First-principles data

## In₄AuPd₂ (C2/m), +4.5% [010]/[001] shear strain
MACE-MPA-0 (machine-learned potential) results
frequency of the lowest Γ-point optical mode (negative values denote imaginary frequencies): 49.10 cm⁻¹

## IrMgP (P6̄m2)
SevenNet-l3i5 (machine-learned potential) results
frequency of the lowest Γ-point optical mode (negative values denote imaginary frequencies): -82.74 cm⁻¹

## Co3N (P6322)
r²SCAN results
frequency of the lowest Γ-point optical mode (negative values denote imaginary frequencies): -677.3 cm⁻¹

## MnBaSi (P4/nmm)
r2SCAN+D3(BJ) results
frequency of the lowest Γ-point optical mode (negative values denote imaginary frequencies): 64.96 cm⁻¹

## MgSbO₂F (P2₁/m), uniaxial [001] strain of -2%
r2SCAN+rVV10 results
frequency of the lowest Γ-point optical mode (negative values denote imaginary frequencies): 80.35 cm⁻¹

## ScSr₂ (R3̄m)
HSE results
frequency of the lowest Γ-point optical mode (negative values denote imaginary frequencies): 45.58 cm⁻¹

## CdZr₂N (Cmcm)
GGA-PBEsol results
frequency of the lowest Γ-point optical mode (negative values denote imaginary frequencies): 64.06 cm⁻¹

## ordered Mg₀.₅Cd₀.₂₅Zn₀.₂₅Se (I4̄2m)
PET-OMat-S (machine-learned potential) results
frequency of the lowest Γ-point optical mode (negative values denote imaginary frequencies): 61.85 cm⁻¹

## ordered Mg₀.₅Cd₀.₂₅Hg₀.₂₅Se (Pm)
SevenNet-0 (machine-learned potential) results
frequency of the lowest Γ-point optical mode (negative values denote imaginary frequencies): 26.61 cm⁻¹

## CaLaAuCu (F-43m)
r²SCAN results
frequency of the lowest Γ-point optical mode (negative values denote imaginary frequencies): 52.50 cm⁻¹
λ_ep: 0.538
300 K electron mean free path: 4.619 nm

## L10 PtCo
PET-OMat-S (machine-learned potential) results
frequency of the lowest Γ-point optical mode (negative values denote imaginary frequencies): 150.6 cm⁻¹

## LaAg₅Ba₂Se₅S (Cm), -1% equibiaxial strain in (010)
GGA-PBEsol results
frequency of the lowest Γ-point optical mode (negative values denote imaginary frequencies): 34.59 cm⁻¹
mean electronic dielectric constant ε_∞: 8.607
zero-frequency electronic refractive index (directional average): 2.934